First-principles data

compound & space group & system & functional & remark & result \\
\hline
CaCu4Si3 & P4/mmm & - & r2SCAN & - & EFG Vzz (Ca) 0.64 ×10²¹ V/m²; asymmetry parameter of the electric field gradient at Ca 0.00; absolute value of the nuclear quadrupole coupling constant of calcium 0.630 MHz; highest NQR transition frequency for Ca 0.135 MHz; EFG Vzz (Cu) 2.05 ×10²¹ V/m²; asymmetry parameter of the electric field gradient at Cu 0.22 \\
Ti2NbCu6Al3 & P4/mmm & -1% biaxial strain in the (001) plane & r2SCAN & doubtful & strain energy 1.755 meV/atom; average in-plane stress (tensile positive) -1.966 GPa \\
Zr2B & R-3m & - & r2SCAN & - & E_surf for the lowest-energy termination of the most easily formed face in the B-rich limit 1.80 J m⁻² \\
Ta4Ru5Ge & P4/mmm & - & r2SCAN & - & ωp 4.61 eV; √⟨v_F²⟩ 4.26 ×10⁵ m/s; ρ0 × λ 11.2 ×10⁻¹⁶ Ω m²; plasma frequency along the direction where it is lowest 2.53 eV; maximum plasma frequency 5.35 eV; ρ0λ along the best axis 8.58 ×10⁻¹⁶ Ω m² \\